Computed values

| Compound | Symmetry | Functional | Result |
|---|---|---|---|
| tetragonal Mg3RhSc4 | P4/mmm | r2SCAN | magnetic moment 0.00 μB/formula unit |
| orthorhombic BaCaO6Zr2 | Imm2 | r2SCAN+rVV10 | total magnetic moment 0.00 μB per formula unit |